CuCo2O4 [I41/amd] / r2SCAN+U / Cu-site V_zz -20.5 ×10²¹ V/m² / asymmetry parameter η of the Cu EFG tensor 0.04 / Cu quadrupolar coupling magnitude 109 MHz / highest nuclear quadrupole resonance frequency of copper 54.4 MHz / Co-site V_zz 1.37 ×10²¹ V/m² / asymmetry parameter η of the Co EFG tensor 0.12
cesium silver gallium bromide CsAgGa2Br8 [#147] / r2SCAN+rVV10 / formation energy -1.1 eV per atom
δ′-Ti2N [#141] / DFT (r2SCAN) / shear modulus G 115 GPa / Young's modulus E 287 GPa / Poisson's ratio ν 0.25 / crystal density 4.83 g cm⁻³ / bulk modulus 191 GPa / Ranganathan–Ostoja-Starzewski anisotropy index 0.27 [experimental value: Ti2N (P42/mnm): density 4.913 g/cm³ (X-ray density)]
La5Si2P2 (001) surface [#64], top layer 2 La, then Si / r2SCAN+rVV10 / change in distance of the outermost La atoms from the slab midplane on relaxation -0.21 Å